Calculated properties

NiAl(110)–B-terminated aluminium diboride-structured TaB2(0001) interface; r2SCAN+rVV10; separation work: 3.02 J/m²; effective work of adhesion min(W_sep, 2γ_metal): 3.02 J/m²; contact angle: 59 deg; interfacial spacing d: 1.78 Å
cubic Ta3Al2C(110) on tetragonal SnO2(110); r2SCAN+rVV10 (remark: this method failed a lab check: work of separation); ideal work of separation (W_sep): 2.83 J/m²
orthorhombic CaAg(010) on cubic MgAg(110), fit 2; r2SCAN+rVV10; ideal work of separation (W_sep): 1.51 J/m²; minimum interfacial distance: 2.91 Å; work function difference (film minus the substrate): -1.32 eV
Al(001)–wurtzite-structured GaN(11−20) interface; r2SCAN+rVV10 (remark: this method failed its lab check); separation work: 2.17 J/m²; effective work of adhesion min(W_sep, 2γ_metal): 2.17 J/m²; contact angle: 36 deg
Pnma Sb2Se3(100) on P63/m Si3N4(10-10); r2SCAN+rVV10; ideal work of separation (W_sep): 0.74 J/m²; minimum interfacial distance: 2.06 Å; potential step due to the interface dipole: -1.25 eV
tetragonal SrGa4(101) on hexagonal WS2(0001); r2SCAN+rVV10 (remark: this method failed a lab check: work of separation); ideal work of separation (W_sep): 0.75 J/m²
hexagonal InN(10-10) on orthorhombic Mg2PN3(100); r2SCAN+rVV10; ideal work of separation (W_sep): 1.50 J/m²; minimum interfacial distance: 2.05 Å; potential step due to the interface dipole: 1.26 eV
P-3m1 ThCu2P2(0001) on P63mc CdS(10-10); r2SCAN+rVV10; ideal work of separation (W_sep): 0.957 J/m²; minimum interfacial distance: 2.29 Å; potential step due to the interface dipole: -0.800 eV
cubic Li(110) on tetragonal MoSi2(001); r2SCAN+rVV10; ideal work of separation (W_sep): 2.20 J/m²; minimum interfacial distance: 2.45 Å; work function difference (film minus the substrate): -1.32 eV
P63/mmc Na3Sb(0001) on P63/mmc MoSe2(0001); r2SCAN+rVV10; ideal work of separation (W_sep): 0.411 J/m²; minimum interfacial distance: 2.98 Å; potential step due to the interface dipole: -1.59 eV
tetragonal SnO2(100) on cubic GaAs(110); r2SCAN+rVV10; ideal work of separation (W_sep): 1.00 J/m²; minimum interfacial distance: 1.86 Å; potential step due to the interface dipole: 0.78 eV
F-43m ZnSe(110) on I-42d ZnSnP2(110); r2SCAN+rVV10; ideal work of adhesion: 1.44 J/m²; minimum distance across the interface: 2.31 Å; interface dipole barrier: 0.01 eV
orthorhombic AgCuS(010) on orthorhombic CaSnO3(010); r2SCAN+rVV10; ideal work of separation (W_sep): 0.93 J/m²; minimum interfacial distance: 2.18 Å; potential step due to the interface dipole: 0.70 eV
P-3m1 ZrTe2(0001) on I4/mmm SnF4(001); r2SCAN+rVV10 (remark: this method failed a lab check: work of separation); ideal work of separation (W_sep): 0.217 J/m²
hexagonal Hf2S(0001) on hexagonal WN(10-10); r2SCAN+rVV10; ideal work of separation (W_sep): 4.73 J/m²; minimum interfacial distance: 2.06 Å; work function difference (film minus the substrate): -0.60 eV
P21/c Pd7Se2(001) on P-3m1 Mg3Sb2(0001); r2SCAN+rVV10 (remark: this method failed a lab check: work of separation); ideal work of separation (W_sep): 2.37 J/m²
P63/mmc Zr(10-10) on C2/m TaAs2(20-1); r2SCAN+rVV10; ideal work of separation (W_sep): 3.68 J/m²; minimum interfacial distance: 2.57 Å; work function difference (film minus the substrate): -1.34 eV
Fm-3m NaBr(110) on Pnnm InS(010), fit 2; r2SCAN+rVV10; ideal work of separation (W_sep): 0.281 J/m²; minimum interfacial distance: 2.64 Å; potential step due to the interface dipole: -1.72 eV
Im-3m Nb(110) on Cmcm ZrTe5(010); r2SCAN+rVV10; ideal work of separation (W_sep): 1.59 J/m²; minimum interfacial distance: 2.71 Å; work function difference (film minus the substrate): 0.24 eV
cubic Li(110) on monoclinic CuAl(11-2); r2SCAN+rVV10; ideal work of separation (W_sep): 1.98 J/m²; minimum interfacial distance: 2.51 Å; work function difference (film minus the substrate): -1.22 eV
Fm-3m CaF2(110) on Ia-3 AgSbF6(110); r2SCAN+rVV10; ideal work of separation (W_sep): 0.47 J/m²; minimum interfacial distance: 2.21 Å; potential step due to the interface dipole: -2.03 eV
cubic Au(110) on rhombohedral KTbS2(10-14); r2SCAN+rVV10 (remark: this method failed a lab check: work of separation); ideal work of separation (W_sep): 1.14 J/m²
tetragonal ZnGeP2(110) on cubic CeO2(110); r2SCAN+rVV10; ideal work of separation (W_sep): 1.40 J/m²; minimum interfacial distance: 1.82 Å; potential step due to the interface dipole: 2.19 eV
tetragonal HfO2(100) on cubic InP(110); r2SCAN+rVV10; ideal work of separation (W_sep): 0.74 J/m²; minimum interfacial distance: 2.07 Å; potential step due to the interface dipole: -1.57 eV
Fd-3m TiW(110) [bcc (110)] on P-62m Pd2Si(10-10); r2SCAN+rVV10; ideal work of separation (W_sep): 4.25 J/m²; minimum interfacial distance: 2.43 Å
Ru(0001)–B-terminated aluminium diboride-structured TiB2(0001) interface; r2SCAN+rVV10; separation work: 5.39 J/m²; effective work of adhesion min(W_sep, 2γ_metal): 5.39 J/m²; contact angle: 48 deg; interfacial spacing d: 1.92 Å
cubic Al(110) on hexagonal PtSn(10-11), fit 3; r2SCAN+rVV10; ideal work of separation (W_sep): 3.14 J/m²; minimum interfacial distance: 2.43 Å; work function difference (film minus the substrate): -0.852 eV
P-6m2 InSe(0001) on P63/mmc BaAgP(0001); r2SCAN+rVV10; ideal work of separation (W_sep): 0.477 J/m²; minimum interfacial distance: 3.21 Å; potential step due to the interface dipole: 2.45 eV
tetragonal PbBrF(001) on InSe(0001) (P63/mmc); r2SCAN+rVV10; ideal work of separation (W_sep): 0.184 J/m²; minimum interfacial distance: 3.60 Å; potential step due to the interface dipole: -0.0225 eV
In(101)–Al-terminated 211 MAX-structured Ta2AlC(0001) interface; r2SCAN+rVV10; separation work: 1.77 J/m²; effective work of adhesion min(W_sep, 2γ_metal): 1.03 J/m²; contact angle: 0 deg; interfacial spacing d: 2.54 Å
cubic TbAs(100) on cubic BaO(100); r2SCAN+rVV10 (remark: this method failed a lab check: work of separation); ideal work of separation (W_sep): 0.638 J/m²
tetragonal Pt2Si(101) on cubic CaO(100); r2SCAN+rVV10 (remark: this method failed a lab check: work of separation); ideal work of separation (W_sep): 1.10 J/m²